Simulation summary

At the r2SCAN level, monoclinic Ge4La3Rh2 (space group C2/m) shows an unscreened free-carrier plasma energy ħω_p of 2.75 eV, a smallest eigenvalue of the unscreened plasma frequency tensor of 2.07 eV, a lowest volume plasmon energy E_p of 14.38 eV, a solar absorptance α_s (opaque) of 48 %, a VLT (10 nm film) of 30 % and a spectral width of the hyperbolic regime of 0.00 eV.
At the r2SCAN level, orthorhombic Fe3S8Ta2 (space group Pbam) shows a formation energy of -0.80 eV per atom.
At the r2SCAN level, GdAuSn (space group P63mc) shows an electric field gradient (EFG) V_zz at gadolinium nuclei of 0.19 ×10²¹ V/m², a Gd NQCC (absolute value) of 5.92 MHz, a highest zero-field quadrupole resonance frequency of the Gd nuclei of 2.97 MHz, an electric field gradient (EFG) V_zz at tin nuclei of 9.20 ×10²¹ V/m² and a η of the EFG at Sn of 0.01.
At the PBEsol+DMFT at 600 K with U = 4 eV and a fixed double counting level, trigonal AlTi4V7 (space group P-3m1) (u: 4.0, double counting: fixed, bands: pbesol, kelvin: 600) shows a share of the density of states projected onto magnetic ions at the poorer gap edge in dynamical mean-field theory (0 if there is no gap or a wide band sets it) of 0.00 %.
At the HSE06 level, rhombohedral Ga2Sm2Te (space group R-3m) shows a crystal density of 7.42 g/cc and an E_hull (compound itself excluded from the hull) of -64 meV per atom.
At the rVV10 level, orthorhombic F3H2P (space group Cmcm) (pressure: 0.5 GPa) shows a lowest q = 0 optical phonon frequency ν_opt (minus sign if imaginary) of -35.35 cm-1.
At the r2SCAN level, YSc2Ir3 (space group P4/mmm) shows a λ_dip (reflectance) of 400 nm and a R at the reflectance dip of 30 %.
According to r2SCAN, olivine iron silicon sulfide has an electron band mass of 1.50 m_0.